r2SCAN+U gives Li2CrO2 (space group No. 71) a magnetic moment of 0.00 μB per formula unit.
r2SCAN+D4 predicts that Hg2SO3F2 (space group No. 11) has a net magnetic moment of 0.00 μB per formula unit.
DFT (r2SCAN) predicts that Mg3Sc2Si3O12 (space group No. 122) has a total magnetic moment per formula unit of 0.00 μB.
PBE+U gives Mn3NiSn2O8 (space group No. 74) (remark: another spin order may be lower) a total magnetic moment of 2.97 μB per formula unit.